DFT results

NpMnRbO$_6$ (No. 149); r2SCAN+U; average net Bader charge per Rb atom 0.91 e; average net Bader charge per Mn atom 1.98 e; average net Bader charge per Np atom 2.91 e; average net Bader charge per O atom -0.97 e
YLiS$_2$ (No. 166); DFT (r2SCAN); average net Bader charge per Li atom 0.91 e; average net Bader charge per Y atom 2.02 e; average net Bader charge per S atom -1.47 e
Pt$_3$SrSi (No. 12); DFT (r2SCAN); average net Bader charge per Sr atom 1.41 e; average net Bader charge per Pt atom -0.94 e; average net Bader charge per Si atom 1.43 e
V$_2$TiSe$_4$ (No. 12); DFT (r2SCAN); average net Bader charge per Ti atom 1.63 e; average net Bader charge per V atom 1.27 e; average net Bader charge per Se atom -1.04 e
NaCrZr2F11 (C2/m); r2SCAN+U; average net Bader charge per Na atom 0.92 e; average net Bader charge per Cr atom 1.67 e; average net Bader charge per Zr atom 2.90 e; average net Bader charge per F atom -0.76 e
Pu2MnSi2 (C2/m); DFT (r2SCAN); average net Bader charge per Pu atom 1.05 e; average net Bader charge per Mn atom 0.26 e; average net Bader charge per Si atom -1.18 e
ZnTbCsSe$_3$ (No. 63); r2SCAN+rVV10; average net Bader charge per Cs atom 0.81 e; average net Bader charge per Tb atom 1.89 e; average net Bader charge per Zn atom 0.73 e; average net Bader charge per Se atom -1.14 e
FeSi (iron monosilicide) (No. 12); DFT (r2SCAN); average net Bader charge per Fe atom -0.18 e; average net Bader charge per Si atom 0.18 e
LiGeBr$_3$ (No. 161); r2SCAN+rVV10; average net Bader charge per Li atom 0.91 e; average net Bader charge per Ge atom 1.00 e; average net Bader charge per Br atom -0.64 e
Ga$_4$Rh$_5$Mg (No. 123); DFT (r2SCAN); average net Bader charge per Mg atom 1.59 e; average net Bader charge per Rh atom -0.85 e; average net Bader charge per Ga atom 0.67 e
Sc2NiIr3 (R-3m); DFT (r2SCAN); average net Bader charge per Sc atom 1.64 e; average net Bader charge per Ni atom -0.10 e; average net Bader charge per Ir atom -1.06 e
Fe$_2$BaSi$_2$ (No. 139); DFT (r2SCAN); average net Bader charge per Ba atom 1.27 e; average net Bader charge per Fe atom -0.09 e; average net Bader charge per Si atom -0.55 e